First-principles data

YNiHfN3 (Fddd) was studied in r²SCAN, where its volume per atom equals 11.5 Å³ per atom.
AgAu2CuIn2 (P3m1) was studied in PET-OMat-S (machine-learned potential), where its lowest optical-branch frequency at the BZ center (negative for an imaginary mode) equals 28.68 cm-1.